| Formula | Symmetry | Case | Method | Remark | Surface energy per unit area [J m⁻²] | measured |
|---|---|---|---|---|---|---|
| (1 0 3)-oriented intermetallic Ir$_3$Ga$_4$Al surface | P$\bar{4}$n2, no. 118 | - | DFT (r2SCAN) | - | 1.6 | - |
| AgScGeSe3 | R3m | (01-15) surface | DFT (r2SCAN) | perhaps lowered by a distortion | 0.3 | - |
| (0 1 0)-oriented MgZn$_2$Se$_2$Te surface | Cm, no. 8 | 8.3 Å thick film | MACE-MPA-0 (machine-learned potential) | - | 0.3 | - |
| Na4SiO4 | P-1 | (101) surface | DFT (r2SCAN) | - | 0.6 | - |
| (1 0 1)-oriented CaAl$_2$SiN$_4$ surface | I$\bar{4}$2m, no. 121 | - | DFT (r2SCAN) | - | 2.0 | - |
| (0 1 0)-oriented intermetallic Fe$_8$Co$_2$Ga surface | C2/m, no. 12 | - | DFT (r2SCAN) | - | 2.4 | - |
| lanthanum platinum germanide (La$_3$Pt$_2$Ge$_4$) | C2/m, no. 12 | (0 1 0) facet, 4.3 Å thick film | hybrid DFT (HSE06) | doubtful: it includes the strain energy of another functional's geometry | 1.2 | - |
| (0 0 1)-oriented intermetallic LuPtAl surface | Pnma, no. 62 | 11.5 Å thick film | MACE-MPA-0 (machine-learned potential) | - | 1.4 | - |
| cobalt palladium silicide (CoPdSi) | P4/nmm, no. 129 | (1 0 0) facet, 7.0 Å thick film | PET-OMat-S (machine-learned potential) | - | 1.8 | - |
| zirconium zinc oxide (Zr$_4$Zn$_2$O) | P4/mmm, no. 123 | (0 0 1) facet | DFT (r2SCAN) | - | 1.7 | - |
| lutetium zinc oxide (Lu$_2$ZnO$_4$) | C2/m, no. 12 | (3 1 1) facet, terminated by 2 Lu, with ZnO$_4$ beneath | DFT (r2SCAN) | - | 1.1 | - |
| copper cadmium oxide (Cu$_2$CdO$_4$) | I4$_1$/a, no. 88 | (1 0 1) facet | DFT (r2SCAN) | may be polar | 1.5 | - |
| rubidium gold oxide (RbAuO$_2$) | Pmmm, no. 47 | (1 0 0) facet | DFT (r2SCAN) | - | 0.2 | - |
| (1 1 0)-oriented intermetallic Ta$_5$Ga$_3$ surface | I4/mcm, no. 140 | - | DFT (r2SCAN) | - | 2.5 | - |
| (3 1 1)-oriented alpha-chromium surface | - | 3.8 Å thick film | MACE-MPA-0 (machine-learned potential) | - | 3.3 | Cr (bcc, Im-3m): mean surface energy = 2.2 J/m² |
| YB6 | Pm-3m | (110) surface | DFT (r2SCAN) | - | 1.6 | - |
| manganese cobalt germanide (MnCoGe) | P6$_3$/mmc, no. 194 | (10$\bar{1}$0) facet, 13.9 Å thick film | DFT-PBEsol | - | 2.2 | - |
| tungsten silicide (W$_2$Si) | P4$_2$/mnm, no. 136 | (3 1 0) facet | DFT (r2SCAN) | perhaps lowered by a distortion | 2.4 | - |
| BaSr2V2O8 | R-3m | (0001) surface, ending in Sr over 3 O | DFT (r2SCAN) | - | 0.8 | - |
| KGa5SnP6 | P3m1 | (11-21) surface | DFT (r2SCAN) | may be polar | 0.8 | - |
| NaBiSe2 | Fd-3m | (210) surface | r2SCAN+rVV10 | - | 0.5 | - |
| barium bismuth cadmium oxide (Ba$_2$BiCdO$_6$) | R$\bar{3}$, no. 148 | (01$\bar{1}$2) facet | DFT (r2SCAN) | - | 0.7 | - |
| barium tantalum selenide (BaTaSe$_3$) | P6$_3$/mmc, no. 194 | (10$\bar{1}$0) facet, 12.3 Å thick film | DFT-PBEsol | - | 0.2 | - |
| Pt2GaO6 | P42/mnm | (210) surface | DFT (r2SCAN) | - | 1.8 | - |